Simulation summary

Crystal; Space group; Theory; Remark; Result
LaRh3BP; Cmcm; r²SCAN; -; "450 nm reflectance 45 %; 550 nm reflectance 47 %; 633 nm reflectance 48 %; 650 nm reflectance 49 %"
hafnium aluminum carbide Hf4AlC2; Cmcm; r²SCAN; -; "absorption cross section per unit volume of a small sphere in water from 400 to 700 nm 14 μm²/μm³; absorption cross section per unit volume of a small sphere in water from 700 to 1350 nm 6.8 μm²/μm³"
ordered MgGa2.5Al0.5; Pbam; r²SCAN; -; "imaginary part of the dielectric constant due to interband transitions at 0.5 eV 187; imaginary part of the dielectric constant due to interband transitions at 0.75 eV 92; imaginary part of the dielectric constant due to interband transitions at 1 eV 75; imaginary part of the dielectric constant due to interband transitions at 1.25 eV 80; imaginary part of the dielectric constant due to interband transitions at 1.5 eV 42; imaginary part of the dielectric constant due to interband transitions at 2 eV 19"
strontium lead tin selenide Sr2PbSnSe4; P2/m; r2SCAN+rVV10; -; "energy above the hull (EAH) 50 meV atom⁻¹; cohesive energy E_c 4.09 eV/atom; mass per unit volume 5.75 g cm⁻³; SOC-corrected formation energy -1.399 eV/atom"
potassium actinium ruthenium oxide KAc2RuO5; P4/mbm; r²SCAN; -; "first-neighbor distance r(Ru–O) 1.94 Å; first-neighbor distance r(Ac–O) 2.48 Å; first-neighbor distance r(K–O) 2.95 Å"
Hf4ZnGeC2; P-6m2; GGA-PBEsol; -; lowest ω_opt(Γ) (< 0 if imaginary) 48.87 cm⁻¹
V2SeS3; Pm; r2SCAN+rVV10; -; Fermi-level density of states 0.24 per eV per atom
La2SbO5; P-1; r2SCAN+rVV10; -; enthalpy of formation -2.97 eV/atom
Li4P2O7; P2_1/c; r²SCAN; -; "first-neighbor distance r(P–O) 1.51 Å; first-neighbor distance r(Li–O) 1.86 Å"
gallium chromium oxide Ga4Cr2O9; P-3c1; r2SCAN+U; -; "Pugh's ratio B/G 2.10; longitudinal speed of sound 7.99 km s⁻¹; v_t 4.31 km s⁻¹; average sound velocity 4.82 km s⁻¹; θ_Debye 673 K; minimum lattice thermal conductivity 2.0 W/mK"
intermetallic Co4Ni8Pt; C2/m; r²SCAN; -; "average volume of cobalt atoms by Bader partitioning 10.4 Å³; average volume of nickel atoms by Bader partitioning 10.7 Å³; average volume of platinum atoms by Bader partitioning 16.5 Å³"
LaLuO3/PbZrO3 heterojunction grown on LaLuO3(001); -; a dielectric-dependent hybrid with spin–orbit coupling; this method failed a lab check: barrier for electrons; CBM of PbZrO3 relative to LaLuO3 -3.030 eV